{"formula": "NiCu3Al4", "sg": "Pmmm", "xc": "PET-OMat-S (machine-learned potential)", "cell volume (8 atoms) [Å³]": 102.8}
{"formula": "HfZrRuZn", "sg": "I4/mmm", "xc": "MS-PBEl", "cell volume (16 atoms) [Å³]": 280.7}